Computed values

We ran r²SCAN on α-rubidium azide in I4/mcm and found that its energy above hull is 0.0 meV/atom, its cohesive energy is 3.96 eV/atom and its density is 2.84 g/cm³. In the lab, it shows a density of 2.788 g/cm³ (293 K). When Fe2HfGe in Fm-3m is calculated with vdW-DF (remark: doubtful: differences from other cells or methods may come from unequal k-meshes, smearings or other settings), the shear modulus (Hill average) is 118.1 GPa, the Young's modulus (Hill average) is 300.1 GPa, the elastic constant C11 is 350.3 GPa, the elastic constant C12 is 152.4 GPa and the elastic constant C44 is 132.8 GPa. We ran HSE on PbSr2F8 in Cm and found that its calculated band gap is 4.35 eV. We ran PET-MAD-S 1.6 (machine-learned potential) on Al8Au3Pt in Pm-3m and found that its shear modulus (Hill average) is 38.36 GPa, its Young's modulus (Hill average) is 102.6 GPa, its highest zone-centre vibration of the computed cell is 321.9 cm⁻¹, its energy of mixing from AuAl2 and PtAl2 in the Fm-3m structure is -3.997 meV/atom, its Poisson's ratio (Hill average) is 0.338 and its longitudinal speed of sound in a polycrystal is 4.507 km/s. We ran r²SCAN on a defect pair of nitrogen replacing oxygen and fluorine replacing oxygen in corundum (aluminum oxide) and found that its metastable transition level above valence band (-1/-2) is 6.54 eV. We ran DD-RSH-CAM on lithium replacing magnesium in post-perovskite magnesium metagermanate in Cmcm (remark: further charges may be stable) and found that its transition level above valence band (0/-1) is 1.92 eV and its transition level below conduction band (0/-1) is 4.32 eV. When CB electrons in SnAg2SrSe2S2 in C2 is calculated with HSE06 + SOC, the Seebeck coefficient at 600 K (doping 1e+18 per cm³) is -422 μV/K, the Seebeck coefficient at 600 K (doping 1e+19 per cm³) is -230 μV/K and the Seebeck coefficient at 600 K (doping 1e+20 per cm³) is -80 μV/K. We ran r²SCAN on Pt2NbTi in P4/mmm and found that its formation energy is -0.81 eV per atom.